DFT results

Task: estimate the r2SCAN result for crystalline AuNi on a HfO2 substrate, interfacial oxygen 7 nm⁻² (remark: a learned potential made the glass; this method failed its lab check).
Answer: effective work function 6.237 eV

Task: estimate the r2SCAN result for Ni3Hf on a HfO2 substrate (remark: a learned potential made the glass; this method failed a lab check: effective work function on HfO₂).
Answer: effective work function 3.935 eV